First-principles data

orthorhombic PbZrO4 (Pnc2, #30) by DFT-r2SCAN -> volume of the unit cell 156.4 Å³, number of atoms in the cell 12
V2CuAl (P4/mmm) by DFT-HSE06 -> volume of the unit cell 52.17 Å³, number of atoms in the cell 4
L12 ScGa3 (Pm-3m) by PET-OMAD-S (machine-learned potential) -> unit cell volume (Z = 1) 66.19 Å³, volume per atom 16.55 Å³
orthorhombic Pd4ZnCuAl2 (Cmmm, #65) by N12 -> unit-cell volume 221.2 Å³, number of formula units Z 2